SnZn₂Se₄ (I-42m) / HSE06 / calculated smallest direct gap 1.846 eV
CrAgSe₂ (P6₃/mmc) / r2SCAN shifted to the HSE06 gap / calculated onset above band gap 0.62 eV / onset of direct absorption at 10 per μm 2.08 eV / direct absorption at 589 nm 10 per μm / efficiency of an ideal solar cell 0.5 μm thick by direct absorption 15.4 %
AlAuTe₂ (Ibam) / r2SCAN + SOC / undoped Seebeck coefficient with scattering by density of states (600 K) -601 μV/K / undoped Seebeck coefficient with scattering by density of states (900 K) -434 μV/K
(001)-oriented inverse spinel In₂MgO₄ surface (P4₁22), outermost layer a half layer of In, subsurface O, MgInO₃, In, MgInO₃, O, In and MgInO₄ / r2SCAN / outer atoms move out from slab middle (In) -0.86 Å
VSe₅ (P-1), no spin / r2SCAN+rVV10 / formation energy -0.38 eV per atom
AlGaTe₃ (Cc) / r2SCAN+rVV10 shifted to the HSE06 gap / refractive index at long wavelengths 2.91 / electronic permittivity 8.45 / refractive index at 589 nm 3.50 / birefringence at long wavelengths 0.072 / birefringence at 589 nm 0.432 / onset of direct absorption at 1 per μm 1.94 eV
Tl2CdSnTe4 (I-42m), (100) surface, ending in 2 Te over Tl2CdSn, from the bulk band edges / HSE06 / surface electron affinity 4.65 eV
La2C2Bi (C2/c) / r2SCAN / resistivity times mean free path along worst axis 46.4 ×10⁻¹⁶ Ω m²
FeCo2Ga4 (P4/mmm) / r2SCAN / volume 13.2 Å³ per atom
MgS₂ (Pa-3), at 600 K / r2SCAN / cubic forces at classical thermal displacements percent of harmonic 26 / four phonon percent of heat carrying phonons scattering 14 / tunnelling percent of conductivity 8
Bi₂Pd₄Zr₃Sb₂ (I-42m) / HSE06 + SOC / undoped conductivity over relaxation time (300 K) 2.7e-05 ×10¹⁸ per Ω m s / undoped conductivity over relaxation time (600 K) 0.019 ×10¹⁸ per Ω m s / undoped conductivity over relaxation time (900 K) 0.23 ×10¹⁸ per Ω m s
LaSc2Al3N6 (P3m1), on the lattice of YSc2Al3N6 / LDA / density of states within about 0.4 eV of the Fermi level 0.194 states/eV per atom